Compound	Symmetry	Method	Small-sphere absorption in water over the 400–700 nm range [μm²/μm³]	Small-sphere absorption in water over the 700–1350 nm range [μm²/μm³]
W₃NiP₄	Pm	r2SCAN	11	4.4
YHfGa₃	Cmcm	r2SCAN	15	6.3